Task: estimate the r2SCAN meta-GGA result for Ag5InF8 (I-4).
Answer: mean Bader charge (Ag) 0.76 e, mean Bader charge (In) 2.20 e and mean Bader charge (F) -0.75 e

Task: estimate the r2SCAN+rVV10 result for SrHfO3(010) on UO3(100).
Answer: work of separation 1.81 J/m², shortest distance across 2.15 Å and interface dipole -3.41 eV